SnGe7Te8 [#160]; r²SCAN + spin-orbit coupling (remark: The undoped crystal's own electrons and holes change the coefficient by 10 μV/K or more up to 10¹⁸ per cm³ at 600 K and up to 10¹⁹ at 900 K, and the second set's often at heavier doping and lower temperature too. Those values hang on the gap, and on giving electrons and holes the same relaxation time. r2SCAN usually makes a gap too narrow. HSE06 gives these bands a gap of 0.53 eV); intrinsic carrier density at 300 K 4.7e+15 cm^-3; intrinsic carrier density at 600 K 8.4e+17 cm^-3; intrinsic carrier density at 900 K 7.3e+18 cm^-3
neodymium(III) iodate [#14], missing oxygen atom, site 4e at 0.33 0.59 0.88; r²SCAN with HSE06 band edges (remark: further charges may be stable); E_ZPL (electron capture, initial charge +1) 3.10 eV; Franck–Condon relaxation energy on electron trapping by the +1 charge state 1.09 eV; ⟨ħω⟩ (e⁻ capture, initial q = +1) 49 meV; classical NMP barrier (e⁻ capture, initial charge state +1) 0.92 eV; luminescence band maximum for radiative capture of an electron by the defect with charge +1 2.01 eV; emission linewidth at 300 K for electron capture by the +1 charge state 0.64 eV
YAl8 [Pnma]; r²SCAN; formation energy -0.13 eV per atom
W2Nb2V3CrC6 [#6]; PBEsol; average volume per atom 10.4 Å3/atom
NiIr2Pd [#166]; r²SCAN; η of the EFG at Ni 0.00; zz component of the Pd electric-field-gradient tensor in its principal axis system 2.13 ×10²¹ V/m²; η of the EFG at Pd 0.00
NbO(N2H6)F5·H2O [#62]; r²SCAN+rVV10; zz component of the N electric-field-gradient tensor in its principal axis system 8.46 ×10²¹ V/m²; η of the EFG at N 0.12; modulus of the nitrogen nuclear quadrupole coupling e²Qq/h 4.18 MHz; highest pure quadrupole resonance frequency of nitrogen 3.26 MHz; zz component of the Nb electric-field-gradient tensor in its principal axis system -2.41 ×10²¹ V/m²; η of the EFG at Nb 0.77
LaCrGa5 [#123]; r²SCAN; magnetization M 0.00 μB/atom
Y2PoO2 [#139]; r²SCAN; calculated direct band gap with SOC 1.57 eV